Computed values

orthorhombic Pd2PtSi (Fmmm, #69) was studied in r²SCAN, where its states at the Fermi level equals 0.19 per eV per atom. Sn(100) on SiC(110) (zinc blende structure) was studied in r2SCAN+rVV10 (remark: this method failed its lab check), where its work of separation equals 1.71 J/m² and its contact angle equals 0 degrees. cubic Laves phase PuPt2 was studied in r²SCAN, where its absorption of a small sphere in water (400 to 700 nm) equals 12 μm²/μm³ and its absorption of a small sphere in water (700 to 1350 nm) equals 4.3 μm²/μm³. Within r²SCAN, orthorhombic CrAsTe (Pca21, #29) (at 600 K) is found to have a lattice thermal conductivity of 6.7 W/(m K), an isotopically pure lattice thermal conductivity of 6.8 W/(m K), a lattice thermal conductivity in 100 nm grains of 4.2 W/(m K), a lattice thermal diffusivity of 3.6 mm²/s, an isochoric heat capacity of 1.87 MJ/(m³ K) and a heat capacity weighted anharmonic linewidth percent of frequency of 1.2. triclinic MgMn2(PO4)2F2 (P1, #1) was studied in r2SCAN+U, where its nearest neighbours (P–O) equals 1.52 Å, its nearest neighbours (Mn–F) equals 1.83 Å, its nearest neighbours (Mn–O) equals 1.84 Å and its nearest neighbours (Mg–F) equals 1.97 Å. tetragonal Ni5SbP (P4/mmm, #123) was studied in r²SCAN, where its calculated band gap equals 0.00 eV. S on F's site in BaCuSF (P4/nmm) (in the growth that favours it most) was studied in r2SCAN with HSE06 band edges (remark: further charges may be stable), where its formation energy with Fermi level in mid gap equals 2.05 eV. Within rVV10, ZrGeS2Se2 (P-3m1) is found to have an elastic constant C44 of 6.45 GPa and a Poisson's ratio (Hill average) of 0.286. Within r²SCAN, trigonal NaCaDyF6 (P3, #143) is found to have an electron mass (in the ab plane) of 0.57 m_e and an electron mass (along c) of 0.62 m_e. trigonal ordered In0.25Ga0.75N (P3m1, #156) was studied in r²SCAN, where its rms displacement at 298 K (In, c) equals 0.070 Å, its rms displacement at 298 K (In, perpendicular to c) equals 0.069 Å, its rms displacement at 298 K (Ga, c) equals 0.061 Å, its rms displacement at 298 K (Ga, perpendicular to c) equals 0.063 Å, its rms displacement at 298 K (N, c) equals 0.066 Å and its rms displacement at 298 K (N, perpendicular to c) equals 0.069 Å. Within PBEsol, Sr2Cu2TiSe5 (C2/m) is found to have a volume of 21.9 Å³/atom. Within r2SCAN+rVV10, monoclinic Na3AgNp2Te6 (C2/m, #12) is found to have an energy above hull of 69 meV/atom, a cohesive energy of 3.61 eV/atom, a density of 6.36 g/cm³ and a formation energy with spin-orbit coupling of -0.982 eV/atom.